Computed values

formula & functional & conduction band lineup (AlAs0.5625P0.4375 measured from In0.1875Ga0.8125As) [eV] & valence band lineup (In0.1875Ga0.8125As measured from AlAs0.5625P0.4375) [eV] & calculated Eg(In0.1875Ga0.8125As) [eV] & calculated Eg(AlAs0.5625P0.4375) [eV] \\
\hline
In0.1875Ga0.8125As–AlAs0.5625P0.4375 heterointerface, pseudomorphic on GaAs(001) & HSE06 + SOC & 0.077 & 0.802 & 1.035 & 1.914 \\